Simulation summary

Q: What does r2SCAN+rVV10 with HSE06 band edges give for V_S in NdKS2 [R-3m] (growth conditions giving the lowest defect formation energy) (remark: further charges may be stable)?
A: The formation energy with the Fermi level at midgap is -0.38 eV.

Task: estimate the r2SCAN+rVV10 with HSE06 band edges result for O on As's site in Sr3Si2As4 [C2/c] (site 8f at 0.24 0.43 0.25, in the growth that favours it most).
Answer: formation energy with the Fermi level at midgap 1.46 eV

Q: What does r2SCAN with HSE06 band edges give for Mn_Li in LiGeBO4 [I-4] (growth conditions giving the lowest defect formation energy) (remark: further charges may be stable)?
A: The formation energy with the Fermi level at midgap is 0.10 eV.

Q: What does r2SCAN+rVV10 with HSE06 band edges give for Li_Sr in BiMgSr2Sb [Cmc2_1] (Wyckoff position 4a at (0, 0.03, 0), chemical potentials most favourable to the defect)?
A: The formation energy with the Fermi level at midgap is 0.74 eV.

Q: What does r2SCAN+rVV10 with HSE06 band edges give for Bi_F in BiMgBaF [P4/nmm] (growth conditions giving the lowest defect formation energy)?
A: The formation energy with the Fermi level at midgap is 4.05 eV.

Q: What does r2SCAN with HSE06 band edges give for N_i in Sr2OCN2 [R-3m] (growth conditions giving the lowest defect formation energy)?
A: The formation energy with the Fermi level at midgap is 3.88 eV.

Task: estimate the r2SCAN with HSE06 band edges result for O_i in K2CdSe2O6 [R-3m] (growth conditions giving the lowest defect formation energy) (remark: further charges may be stable).
Answer: formation energy with the Fermi level at midgap 1.87 eV

Q: What does r2SCAN with HSE06 band edges give for C_P in Be2Si2AsP3 [C2] (2b position, fractional coordinates 0, 0.23, 0.5, optimal growth conditions for forming the defect)?
A: The formation energy with the Fermi level at midgap is 1.55 eV.

Task: estimate the r2SCAN with HSE06 band edges result for H_i in Ga2CaP2 [P6_3/mmc] (growth conditions giving the lowest defect formation energy).
Answer: formation energy with the Fermi level at midgap 1.42 eV

Q: What does r2SCAN with HSE06 band edges give for Mg on Cu's site in Cu2ZnSnSe4 [I-42m] (in the growth that favours it most)?
A: The formation energy with the Fermi level at midgap is 0.35 eV.

Task: estimate the r2SCAN with HSE06 band edges result for Si_Al in B3 AlAs (growth conditions giving the lowest defect formation energy) (remark: further charges may be stable).
Answer: formation energy with the Fermi level at midgap 0.33 eV

Q: What does r2SCAN+rVV10 with HSE06 band edges give for S_i in BiTlS2 [R-3m] (growth conditions giving the lowest defect formation energy)?
A: The formation energy with the Fermi level at midgap is 1.02 eV.